DFT results

rock-salt CaO (Fm-3m) by GGA-PBEsol => unit cell volume 108.9 Å³, number of formula units Z 4
L12 Ni3Fe (Pm-3m) by LDA => volume of the unit cell 41.02 Å³, number of atoms in the cell 4, volume per atom 10.26 Å³
IrRe₃ (Pm3̄m) by BEEF-vdW => cell volume V (4 atoms) 59.17 Å³
Ni₂GeO₄ (Fd3̄m) by GGA-PBEsol => conventional cell volume (Z = 8) 551.3 Å³, volume per atom 9.844 Å³